L12 ZrRh<sub>3</sub> by r²SCAN -> mass density 10.95 g/cc, energy relative to competing phases -113 meV per atom, cohesive energy 6.24 eV/atom, density of states at the Fermi energy 0.81 per eV per atom
chromium orthoniobate (No. 109) by r²SCAN+U -> mass density 5.31 g/cc, energy relative to competing phases 8 meV per atom
lithium metaborate (No. 14) by r²SCAN+rVV10 -> mass density 2.27 g/cc, cohesive energy 5.97 eV/atom [measured: density = 2.18 g/cm³]
caesium hexachlorotantalate (No. 15) by r²SCAN+rVV10 -> mass density 3.88 g/cc, cohesive energy 4.05 eV/atom
Cl3 H3 N1 P1 (No. 31) by r²SCAN+D4 -> mass density 1.77 g/cc, energy relative to competing phases 128 meV per atom
LuF3 (R-3c) by r²SCAN+U+rVV10 -> mass density 5.95 g/cc [measured: LuF3 (Pnma): density = 8.3 g/cm³]
F5 Lu3 S1 Se1 (No. 160) by r²SCAN+rVV10 -> mass density 8.57 g/cc, energy relative to competing phases 57 meV per atom
Li2 S4 Si1 Sr1 (No. 121) by GGA-PBE -> mass density 2.58 g/cc, energy relative to competing phases -41 meV per atom, cohesive energy 4.09 eV/atom [measured: density = 2.661 g/cm³ (tetragonal, X-ray density)]
Cl16 Ga4 Hg11 P4 (No. 12) by r²SCAN+rVV10 -> mass density 5.25 g/cc, energy relative to competing phases -42 meV per atom, cohesive energy 2.46 eV/atom
KCu2S2 (I4/mmm) by GGA-PBEsol -> mass density 4.14 g/cc, density of states at the Fermi energy 0.57 per eV per atom
Ga1 Li1 O6 Si2 (No. 28) by r²SCAN -> mass density 2.92 g/cc, energy relative to competing phases 29 meV per atom, cohesive energy 5.78 eV/atom
MgH2 (R3) by r²SCAN -> mass density 1.33 g/cc, energy relative to competing phases 55 meV per atom, cohesive energy 2.34 eV/atom [measured: MgH2 (P42/mnm): cohesive energy = 658.3 kJ/mol (enthalpy of atomisation at 298 K); MgH2 (tetragonal, P42/mnm): density = 1.45 g/cm³ (298 K)]
NaZn<sub>2</sub>InS<sub>4</sub> (sodium zinc indium sulfide) (No. 164) by r²SCAN -> mass density 4.04 g/cc, energy relative to competing phases 27 meV per atom, cohesive energy 3.30 eV/atom
HfZrCSi (P4/mmm) by GGA-PBEsol -> mass density 8.220 g/cc, average nearest-neighbor distance 2.496 angstrom, unit-cell parameter a 3.530 angstrom, c 5.023 angstrom, ⟨d⟩ from the Si site to its 6 NNs 2.501 angstrom
KScO<sub>2</sub> (potassium scandium oxide) (No. 166) by GGA-PBEsol -> mass density 3.568 g/cc, average nearest-neighbor distance 2.281 angstrom, unit-cell parameter a 3.206 angstrom, c 18.20 angstrom, ⟨d⟩ from the Sc site to its 6 NNs 2.145 angstrom [measured: density = 3.46 g/cm³ (α-NaFeO2 type, powder), a = 3.22, c = 18.3 Å (α-NaFeO2 type, powder)]
H1 N1 Sc2 (No. 166) by r²SCAN -> mass density 3.73 g/cc, energy relative to competing phases 117 meV per atom, cohesive energy 5.06 eV/atom, density of states at the Fermi energy 0.50 per eV per atom
Sr(OH)Br (C2/m) by r²SCAN -> mass density 3.69 g/cc, energy relative to competing phases -59 meV per atom, cohesive energy 4.28 eV/atom
Li<sub>5</sub>Cu<sub>5</sub>Zn<sub>6</sub>Ga<sub>4</sub> intermetallic (No. 82) by r²SCAN -> mass density 6.44 g/cc, energy relative to competing phases 63 meV per atom, cohesive energy 2.55 eV/atom, density of states at the Fermi energy 0.21 per eV per atom
TiMn<sub>2</sub>B<sub>4</sub> (titanium manganese boride) (No. 71) by r²SCAN -> mass density 5.61 g/cc, energy relative to competing phases 31 meV per atom, cohesive energy 5.84 eV/atom, density of states at the Fermi energy 0.27 per eV per atom
BaCu<sub>4</sub>As<sub>2</sub> (barium copper arsenide) (No. 166) by r²SCAN -> mass density 7.18 g/cc, energy relative to competing phases 47 meV per atom, cohesive energy 3.73 eV/atom, density of states at the Fermi energy 0.22 per eV per atom
RbAuO2 (Cmcm) by r²SCAN -> mass density 6.03 g/cc, cohesive energy 3.35 eV/atom [measured: density = 6.2 g/cm³ (KCuO2 type, X-ray diffraction)]
LiCr2Cl6 (C2) by r²SCAN+U -> mass density 2.97 g/cc, energy relative to competing phases 64 meV per atom
Re2MnB2 (Immm) by r²SCAN -> mass density 14.79 g/cc, energy relative to competing phases 123 meV per atom, cohesive energy 6.37 eV/atom, density of states at the Fermi energy 0.45 per eV per atom
Zr<sub>4</sub>H<sub>3</sub> (zirconium hydride) (No. 141) by r²SCAN -> mass density 5.93 g/cc, energy relative to competing phases 25 meV per atom, density of states at the Fermi energy 0.66 per eV per atom
thorium brannerite (ThTi<sub>2</sub>O<sub>6</sub>) by r²SCAN -> mass density 6.07 g/cc, energy relative to competing phases 0 meV per atom, cohesive energy 7.21 eV/atom [measured: density = 6.08 g/cm³ (β, brannerite, single crystal, from lattice constants, X-ray)]
Th3P4-type La<sub>3</sub>Te<sub>4</sub> by r²SCAN+rVV10 -> mass density 6.84 g/cc, energy relative to competing phases 1 meV per atom, cohesive energy 5.11 eV/atom, density of states at the Fermi energy 0.89 per eV per atom
dichlorodioxomolybdenum(VI) (No. 9) by r²SCAN+D4 -> mass density 3.12 g/cc, energy relative to competing phases -41 meV per atom [measured: MoO2Cl2 (phase not stated): density = 3.31 g/cm³ (290 K)]
SrAg<sub>2</sub>Bi<sub>2</sub> intermetallic (No. 129) by GGA-PBE -> mass density 8.23 g/cc, energy relative to competing phases 26 meV per atom, cohesive energy 2.69 eV/atom, density of states at the Fermi energy 0.29 per eV per atom
dinickel silicide (No. 225) by r²SCAN -> mass density 6.63 g/cc, energy relative to competing phases 148 meV per atom, cohesive energy 5.04 eV/atom, density of states at the Fermi energy 0.81 per eV per atom [measured: Ni2Si (orthorhombic, Pnma): density = 7.23 g/cm³]
KNa<sub>2</sub>BiF<sub>6</sub> (potassium sodium bismuth fluoride) (No. 146) by r²SCAN -> mass density 4.28 g/cc, energy relative to competing phases 23 meV per atom, cohesive energy 3.89 eV/atom
NbVN<sub>2</sub> (niobium vanadium nitride) (No. 187) by GGA-PBEsol -> mass density 7.464 g/cc, average nearest-neighbor distance 2.110 angstrom, unit-cell parameter a 2.837 angstrom, c 5.484 angstrom, ⟨d⟩ from the Nb site to its 6 NNs 2.192 angstrom
Li3MgPd2Si2 (R3m) by r²SCAN -> mass density 4.79 g/cc, energy relative to competing phases 5 meV per atom, cohesive energy 3.52 eV/atom, density of states at the Fermi energy 0.31 per eV per atom